crystal & symmetry & system & theory & remark & defect formation energy E_form of a closely spaced antisite pair [eV] \\
\hline
FeBa₃N₃ & P6₃/m & interchange of one Ba atom and one Fe atom, charge: 0 & DFT-r2SCAN & ends as another defect, in which an exchanged atom lies far from the site that it was given & 4.77 \\
TmNi2P2 & I4/mmm & Ni and Tm on each other's sites, charge: 0 & DFT-r2SCAN & ends as another defect, in which an exchanged atom lies far from the site that it was given & 6.23 \\
ScSe5 & Cmcm & Sc and Se on each other's sites, charge: 0 & r2SCAN+rVV10 & Another defect let the crystal relax to a form that is 7 meV per atom lower, so the crystal may be unstable, though in a metal so small a gain may come from the sampling of k-points & 1.00 \\
MnCoMg₁₄O₁₆ & P4/mmm & interchange of one Mg atom and one Mn atom, charge: 0 & r2SCAN+U & - & -0.08 \\
Ir₂CeB₂ & Fddd & interchange of one B atom and one Ir atom, charge: 0 & DFT-r2SCAN & - & 2.22 \\
Mn2CoSn & Imm2 & Co and Mn on each other's sites, charge: 0 & DFT-r2SCAN & - & 0.35 \\
Zr₆ON & R32 & interchange of one N atom and one O atom, charge: 0 & DFT-r2SCAN & - & -0.04 \\
Mg₃Ba₂F₁₀ & C2/m & interchange of one Ba atom and one Mg atom, charge: 0 & DFT-r2SCAN & ends as another defect, in which an exchanged atom lies far from the site that it was given & 2.80 \\
IrCa₆Sr & C2/c & interchange of one Ca atom and one Sr atom, charge: 0 & DFT-r2SCAN & - & 0.07 \\
wurtzite cadmium selenide & - & interchange of one Cd atom and one Se atom, charge: 0 & r2SCAN+rVV10 & ends as another defect, in which an exchanged atom lies far from the site that it was given & 5.09 \\
β-tellurium trioxide & - & interchange of one O atom and one Te atom, charge: 0 & DFT-r2SCAN & ends as another defect, in which an exchanged atom lies far from the site that it was given & 9.40 \\
LaAuIn & P-62m & Au and In on each other's sites, charge: 0 & DFT-r2SCAN & - & 0.86 \\
MgCaSrAs₂ & Cmc2₁ & interchange of one Ca atom and one Sr atom, charge: 0 & r2SCAN+rVV10 & - & 0.46 \\
Ni₂Sr₃O₆ & R3̄c & interchange of one Ni atom and one Sr atom, charge: 0 & r2SCAN+U & - & 3.07 \\